NaAgZr2F11 (P-1); DFT-HSE06; sizes of the largest moments within atomic spheres (Ag): 0.66 μB
C17H11Cl2N3Zn (P-1); r2SCAN+rVV10; nearest neighbours (C–H): 1.08 Å; nearest neighbours (C–N): 1.32 Å; nearest neighbours (C–C): 1.36 Å; nearest neighbours (Zn–N): 2.03 Å; nearest neighbours (Zn–Cl): 2.20 Å
CsFeF3 (Cmmm); r2SCAN+U; electron density of states mass: 19 m_e; effective density of conduction states at 300 K: 2e+21 per cm³; distance to the next conduction band of its spin: 0.16 eV; hole density of states mass: 30 m_e; effective density of valence states at 300 K: 4e+21 per cm³; distance to the next valence band of its spin: 1.96 eV
BaCrO4 (P21/c); DFT-r2SCAN; mean Bader charge (Ba): 1.70 e; mean Bader charge (Cr): 2.18 e; mean Bader charge (O): -0.97 e
Y2Ru4Ge3P (P4mm); DFT-r2SCAN; reflectance (450 nm): 38 %; reflectance (550 nm): 44 %; reflectance (633 nm): 44 %; reflectance (650 nm): 45 %
P-3m1 La2O3(0001) on C2/c Lu2SiO5(10-1); r2SCAN+rVV10; work of separation: 1.31 J/m²; shortest distance across: 2.06 Å; interface dipole: -1.25 eV
TiNiZn3 (Pm-3m); DFT-r2SCAN; shear modulus: 68.3 GPa; Young's modulus: 175 GPa; Poisson ratio: 0.28; density: 7.36 g/cm³; hydrostatic bulk modulus: 135 GPa; universal anisotropy index: 1.9
Ge6SiO8 (F-43m); DFT-PBEsol (remark: doubtful); hole mass (harmonic mean over directions): 3.876 m_e
2H-silver nickelate (P63/mmc), (0001) surface plane, outermost layer a half-occupied layer of Ag, subsurface O; DFT-r2SCAN; outer atoms move out from slab middle (Ag): -0.35 Å
Sr3Sn4Sb (I4/mcm), neutral Sr vacancy defect (11-fold site), supercell size: 32 atoms; DFT-PBEsol; density of states within about 0.4 eV of the Fermi level: 0.424 states/eV per atom
Co2Zn2B (C2/m); DFT (LDA); bulk modulus: 171 GPa
HfVCr (Imma); DFT-r2SCAN; field gradient Vzz (Hf): 3.23 ×10²¹ V/m²; field gradient's asymmetry (Hf): 0.41; quadrupole coupling size (Hf): 264 MHz; highest NQR line (Hf): 55.5 MHz; field gradient Vzz (V): 0.71 ×10²¹ V/m²; field gradient's asymmetry (V): 0.80